First-principles data

RbNdS$_2$(10-11) (R-3m) covered by PrOI(001) (P4/nmm), lattice match 2 by r²SCAN+rVV10 => work of separation per unit area 0.166 J/m², shortest nearest-neighbour distance across the interface 3.50 Å, interface dipole 0.409 eV
HfS$_2$(0001) (P-3m1) covered by ZnS(111)A (F-43m) by r²SCAN+rVV10 => shortest nearest-neighbour distance across the interface 2.56 Å
Sc$_6$AgIn$_5$ (space group Cmmm) by r2SCAN => ρλ along the worst axis 25.4 ×10⁻¹⁶ Ω m²
HfZrW$_4$ (space group F-43m) by LDA => mean atomic volume 17.6 Å³/atom
W$_2$MoSe$_6$ (space group P-6m2), Se-on-Mo antisite (Se$_{\mathrm{Mo}}$) by r²SCAN+rVV10 with HSE06 band edges => 0–0 transition energy for electron capture starting from charge state 0 0.83 eV, Franck–Condon shift for electron capture at charge 0 0.03 eV, peak photon energy emitted if electron capture by the 0 charge state is radiative 0.80 eV, emission bandwidth at 300 K for electron capture by a center of charge 0 0.10 eV
CsBiCo$_2$Br$_8$ (space group R-3) by r²SCAN+U+rVV10 => Weiss temperature -3.4 K
glassy Ge$_{32}$Te$_{30}$S$_{38}$ (at.%) by r²SCAN+rVV10 (remark: a learned potential made the glass) => average Born dynamical charge of germanium 2.40 e, average Born dynamical charge of sulfur -1.74 e, average Born dynamical charge of tellurium -0.41 e
Sr$_4$InBi (space group Pmmn) by r2SCAN => ΔE$_f$ -0.65 eV per atom
LaOCl(001) (P4/nmm)/Cu$_2$ZnGeTe$_4$(001) (I-4) heterointerface by r²SCAN+rVV10 with HSE06 band edges => valence-band offset (LaOCl minus Cu$_2$ZnGeTe$_4$) -2.54 eV, conduction-band offset (LaOCl minus Cu$_2$ZnGeTe$_4$) 2.68 eV
Sc$_2$GaN$_3$ (space group Immm) by rev-vdW-DF2 => theoretical energy gap 0.82 eV
Sr2AuHg3 (space group Imm2), on the lattice of Sr2AuZn3 by WC => density of electronic states g(E) within roughly 0.2 eV on either side of the Fermi level 0.533 states/eV per atom
Sr$_3$LaY$_2$Te$_6$ (space group C2/m) by r²SCAN+rVV10 => N(E$_F$) with SOC 0.46 per eV per atom
NaTlSrF$_6$ (space group P-31c) by r2SCAN => shortest Tl–F distance 2.17 Å, shortest Na–F distance 2.28 Å, shortest Sr–F distance 2.44 Å
YAu$_3$ (space group Pmmn) by r2SCAN => Im ε$_{inter}$ at ħω = 0.5 eV 71, Im ε$_{inter}$ at ħω = 0.75 eV 72, Im ε$_{inter}$ at ħω = 1 eV 43, Im ε$_{inter}$ at ħω = 1.25 eV 26, Im ε$_{inter}$ at ħω = 1.5 eV 19, Im ε$_{inter}$ at ħω = 2 eV 15
SrRuAgP (space group P4/nmm) by r2SCAN (remark: metallic, and in good metals electrons carry most of the heat) => Pugh ratio (K/G) 2.39, P-wave velocity V$_P$ 4.07 km/s, shear sound velocity 2.11 km/s, average sound speed v$_{avg}$ 2.36 km/s, Debye temperature T$_D$ 251 K, minimal lattice thermal conductivity (k$_{min}$) 0.59 W/mK
Mo$_2$O$_3$F (space group Cmcm) by r²SCAN+U => elastic stiffness constant C$_{44}$ 64.1 GPa, elastic stiffness constant C$_{55}$ 81.5 GPa, elastic stiffness constant C$_{66}$ 19.2 GPa
Cu3Ag (space group C2/m) by r2SCAN => ħω_p (intraband, unscreened) 8.65 eV, lowest of the three principal unscreened plasma energies 8.49 eV, LSPR quality factor −ε′/ε″ (λ = 633 nm) 1.7, percentage of solar radiation absorbed by an opaque slab 18 %, fraction of daylight transmitted by a 10-nm-thick film 44 %, spectral extent of optical hyperbolicity 0.00 eV
In4Sb3N (space group P-43m) by PBEsol => density ρ 6.055 g/cm^3, average distance from each atom to its closest neighbor 2.460 Å, cell length a 6.127 Å, mean Sb–neighbor distance (4 nearest neighbors) 2.814 Å, mean N–neighbor distance (4 nearest neighbors) 2.247 Å
Sr$_6$CTeCl$_6$ (space group P4/mmm) by r2SCAN => ΔE$_f$ -1.99 eV per atom
HgSbS3 (space group Cmc21), on the lattice of InSbS3 by r²SCAN+D3(BJ) (remark: doubtful: differences from other cells or methods may come from unequal k-meshes, smearings or other settings) => lowest ω$_{opt}$(Γ) (< 0 if imaginary) -76.87 cm⁻¹
SrHCl (strontium hydride chloride) (space group P4/nmm) by r²SCAN shifted to the HSE06 gap => long-wavelength index of refraction 1.81, electronic part of the relative permittivity (ε$_{el}$) 3.29, index of refraction n for 589 nm light 1.85, optical anisotropy Δn in the long-wavelength limit 0.000, 589 nm birefringence 0.002, Abbe no. 35
MgTi2VO6 (space group R3) by r²SCAN+U and HSE06 => maximum thickness-shear-mode (TSM) coupling coefficient k² 23.5 %, thin-film piezo coefficient e31f (max.) 2.17 C m⁻², maximum thin-film energy harvesting figure of merit 17.8 GPa
AuGaSe2 (space group P42/m), +2% biaxial strain in the (110) plane, other dimensions held by LDA (remark: doubtful: it relaxed to a cell whose proportions differ from the given one's by over 8%) => theoretical min. direct gap 2.436 eV
C$_{18}$H$_{20}$N$_2$O$_6$S$_2$ (space group C2) by r²SCAN+rVV10 => magnitude of the S quadrupole coupling constant 51.1 MHz, max. NQR freq. (S) 26.9 MHz
AlP(110) (F-43m) covered by RbSmO$_2$(10-14) (R-3m) by r²SCAN+rVV10 => work of separation per unit area 0.98 J/m², shortest nearest-neighbour distance across the interface 1.77 Å, interface dipole -3.31 eV
Mn$_2$SnSe$_4$ (space group Cmmm) by MACE-MPA-0 (machine-learned potential) (remark: without LO-TO splitting) => maximum zone-center phonon frequency (no LO-TO splitting) 205 cm⁻¹
TiSnSe$_2$S$_2$ (space group P2/m), periodic 2/2 multilayer by r²SCAN+D3(BJ) => mean Se–neighbor distance (3 nearest neighbors) 2.623 Å, mean S–neighbor distance (3 nearest neighbors) 2.518 Å
Al(001) on top of CoSi(001) by r²SCAN+rVV10 (remark: this method failed its lab check) => interface separation energy 2.81 J/m², work of adhesion (capped at twice the metal surface energy) 2.39 J/m², equilibrium contact angle 0 degrees
ZnSnAsP (space group I2$_1$2$_1$2$_1$), Li on the Zn site (Li$_{\mathrm{Zn}}$), under the most favorable growth conditions for the defect by r²SCAN with HSE06 band edges => ΔH$_f$ (E$_F$ = E$_{VBM}$ + E$_g$/2) 0.41 eV
Nd$_4$Ti$_3$O$_{12}$ (space group R-3), temperature: 300, mass of: Nd, mass: 247.0 by Boltzmann equation in the hybrid HSE06, with Nd's mass set to 247 => HSE06 Boltzmann-transport mean phonon thermal conductivity at 300 K with mass substitution on one element 1.87 W/mK, largest eigenvalue of the κ$_l$ tensor at 300 K (Peierls–Boltzmann equation, HSE06, mass of one species rescaled) 1.92 W/mK, lowest directional κ$_L$ at 300 K from the HSE06 phonon Boltzmann transport equation with one element's mass modified 1.77 W/mK, lattice thermal conductivity anisotropy ratio κ$_{max}$/κ$_{min}$ at 300 K (BTE, HSE06, one element's mass changed) 1.08, directionally averaged lattice thermal conductivity of the isotopically pure crystal at 300 K from the Boltzmann transport equation using HSE06, with an altered atomic mass for one element 1.87 W/mK, mean relative phonon linewidth at 300 K (BTE, HSE06, one element's mass changed) 4.67 %
RbO$_3$ (rubidium ozonide) (space group P2$_1$) by r2SCAN => rigidity modulus 8.9 GPa, modulus of elasticity in tension 23.0 GPa, transverse contraction ratio 0.30, density ρ 3.15 g/cm^3, modulus of hydrostatic compression 17.5 GPa, universal elastic anisotropy (A$_U$) 0.59
Ti$_2$Nb$_3$Mo$_4$ (space group P-3m1) by r2SCAN => ρλ along the worst axis 9.46 ×10⁻¹⁶ Ω m²